Formula	Symmetry	Case	Method	Remark	Result
CrMnRu2	Amm2, orthorhombic	-	r2SCAN	-	elastic stiffness constant C11 325 GPa; elastic stiffness constant C12 120 GPa; elastic stiffness constant C13 106 GPa; elastic stiffness constant C22 397 GPa; elastic stiffness constant C23 82.2 GPa; elastic stiffness constant C33 311 GPa
HfNb3Ga2C2	P3m1, trigonal	-	r2SCAN	-	imaginary dielectric function ε2 (interband only) at 0.5 eV 58; imaginary dielectric function ε2 (interband only) at 0.75 eV 33; imaginary dielectric function ε2 (interband only) at 1 eV 27; imaginary dielectric function ε2 (interband only) at 1.25 eV 26; imaginary dielectric function ε2 (interband only) at 1.5 eV 21; imaginary dielectric function ε2 (interband only) at 2 eV 18
Ho4Rh7Ge6	Im-3m, cubic	-	r2SCAN	-	bare plasma frequency ωpl 2.80 eV; RMS Fermi velocity 3.12 ×10⁵ m/s; ρ0λ product 21.4 ×10⁻¹⁶ Ω m²
LiCa2NSe	P4/mmm	-	PBEsol	doubtful	average ε∞ 6.954; n_avg (long-wavelength limit, mean over directions) 2.637
Cu3Pd13S7	R3m, rhombohedral	-	r2SCAN	-	⟨V_Bader⟩(Cu) 11.8 Å³; ⟨V_Bader⟩(Pd) 15.8 Å³; ⟨V_Bader⟩(S) 16.2 Å³
Na6CoSe4	P63mc, hexagonal	-	r2SCAN	-	avg. on-site spring constant k of Na 33 N/m; avg. on-site spring constant k of Co 114 N/m; avg. on-site spring constant k of Se 77 N/m
Ta5Rh	C2/m, monoclinic	-	r2SCAN	-	D(EF) 0.55 per eV per atom
Cs3AlGe2O7	C2/c, monoclinic	holes	HSE06 + spin-orbit coupling	The holes are so heavy that they may hop rather than move in bands, which the calculation assumes	Seebeck coefficient (1e+18 cm⁻³ doping, 600 K) 817 uV/K; Seebeck coefficient (1e+19 cm⁻³ doping, 600 K) 619 uV/K; Seebeck coefficient (1e+20 cm⁻³ doping, 600 K) 420 uV/K; Seebeck coefficient (1e+21 cm⁻³ doping, 600 K) 220 uV/K
tetragonal HfO2(100) with a cubic TiN(100) overlayer	-	-	r²SCAN+rVV10	-	shortest film–substrate distance 2.00 angstrom; interface dipole (ID) 0.101 eV
Ce2Ni5B4	C2/m, monoclinic	-	r2SCAN	-	elastic stiffness constant C11 294 GPa; elastic stiffness constant C12 113 GPa; elastic stiffness constant C13 73.2 GPa; elastic stiffness constant C22 217 GPa; elastic stiffness constant C23 95.0 GPa; elastic stiffness constant C33 238 GPa
Ag2SnCl6	R-3, rhombohedral	-	r²SCAN+rVV10	-	E(VB) − E(VB−1) 0.00 eV
amorphous Ta53Si21Al13Ti13 oxide	-	-	r²SCAN with HSE06's shift	a learned potential made the glass	calculated Tauc gap energy ET 4.578 eV; index of refraction at 633 nm 1.940
Ag4Au4Sb	I4/mmm, tetragonal	-	r2SCAN	-	Ag 4d PDOS per atom integrated over occupied states 9.9; occupied Ag 4d band center relative to the Fermi level -4.79 eV; Au 5d PDOS per atom integrated over occupied states 9.8; occupied Au 5d band center relative to the Fermi level -4.41 eV; Sb 5s PDOS per atom integrated over occupied states 1.8; occupied Sb 5s band center relative to the Fermi level -9.52 eV
ScMn6Ga6	Imm2	-	r2SCAN	-	average QTAIM charge of Sc 1.56 e; average QTAIM charge of Mn 0.14 e; average QTAIM charge of Ga -0.40 e
ThBC	P4122	-	r2SCAN	-	ΔEf -0.58 eV per atom
MnNbVSe4	Cm	-	r2SCAN	-	magnitude of e²qQ/h at the Nb site 44.4 MHz; Nb NQR frequency ν_NQR (highest line) 6.84 MHz; principal component of the electric field gradient at the vanadium site 2.29 ×10²¹ V/m²; EFG asymmetry (V) 0.72; magnitude of e²qQ/h at the V site 2.88 MHz; V NQR frequency ν_NQR (highest line) 0.583 MHz
SrV3(BO3)4	P1, triclinic	-	r²SCAN+U	-	principal component of the electric field gradient at the strontium site -3.82 ×10²¹ V/m²; EFG asymmetry (Sr) 0.36; magnitude of e²qQ/h at the Sr site 28.2 MHz; Sr NQR frequency ν_NQR (highest line) 4.64 MHz
NaMnNpBr6	P-31c, trigonal	-	r²SCAN+U	-	principal component of the electric field gradient at the sodium site -0.023 ×10²¹ V/m²; EFG asymmetry (Na) 0.00; magnitude of e²qQ/h at the Na site 0.057 MHz; Na NQR frequency ν_NQR (highest line) 0.028 MHz; principal component of the electric field gradient at the manganese site -0.017 ×10²¹ V/m²; EFG asymmetry (Mn) 0.00
C14H4S12	P-1	-	r²SCAN+rVV10 shifted to the HSE06 gap	-	refractive index extrapolated to infinite wavelength 2.18; ε∞ 4.75; index of refraction at 589 nm 2.38; long-wavelength refractive-index anisotropy 0.602; 589 nm birefringence 0.771; E_onset (direct absorption, α = 1/μm) 2.10 eV
DyCu2InO4	P-3m1, trigonal	-	HSE06	4f levels left out	calculated minimum vertical gap between the valence and conduction bands 2.75 eV
MgPdTe	C2, monoclinic	-	r2SCAN	-	calculated smallest direct gap including spin–orbit coupling (SOC) 0.48 eV
stannite-type Cu2CdSnSe4	-	point defect O_Se, 1 in 16	SOGGA11	doubtful: it includes the strain energy of another functional's geometry	energy of substitution -0.23 eV
a-Te-Ge-Sb (32 at.% Ge and 5 at.% Sb, balance Te)	-	-	r²SCAN with HSE06's shift	a learned potential made the glass; this method failed a lab check: Tauc gap, between like materials	calculated Tauc gap energy ET 0.466 eV
c-BN	-	S_N-Si_B	PBE0	-	(2+/+) double donor level above the valence band 4.62 eV; (+/0) donor level above the valence band 5.05 eV
Sr3P4(1 3 0) slab	Fdd2, orthorhombic	P-terminated, with 3 P beneath, from the bulk band edges	HSE06	-	surface ionization energy 4.07 eV
MgPb2SnSe4	C2/m, monoclinic	at 3 GPa	PET-OMat-S (machine-learned potential)	-	wavenumber of the lowest-lying optical phonon at the Brillouin zone centre (negative if imaginary) 48.48 1/cm
Ba5Zn2	C2/c, monoclinic	-	r2SCAN	-	principal component of the electric field gradient at the zinc site 2.36 ×10²¹ V/m²; EFG asymmetry (Zn) 0.72; magnitude of e²qQ/h at the Zn site 6.97 MHz; Zn NQR frequency ν_NQR (highest line) 1.93 MHz
β-Ga2O3	-	Be_Ga-N_O	r2SCAN	-	metastable (0/-) acceptor level above the valence band 0.97 eV
a-Ca-B-Si-O (cation ratio Ca:B:Si = 38:37:25)	-	-	r²SCAN+rVV10	a learned potential made the glass	speed of sound (longitudinal) 5.63 km s⁻¹; shear sound velocity 3.06 km s⁻¹
ordered Rb0.5K0.5O3	C2/m, monoclinic	-	rSCAN	-	D(E) averaged from about 0.2 eV below to about 0.2 eV above EF 1.559 states/eV per atom
GaNbO4	F-43m, cubic	-0.75% uniaxial strain along [110]	r2SCAN	without LO-TO splitting	maximum zone-center phonon frequency (no LO-TO splitting) 1033 1/cm
Cs2SiSe2S	C2/m	-	r²SCAN+rVV10 shifted to the HSE06 gap	-	E_onset (direct absorption, α = 1/μm) 3.94 eV; calculated excess of the optical onset over the energy gap 0.34 eV; E_onset (direct absorption, α = 10/μm) 4.25 eV; direct-transition absorption coefficient α(589 nm) 0.00 per μm; maximum theoretical PV efficiency for a 0.5-micrometer-thick absorber (direct absorption only) 0.1 %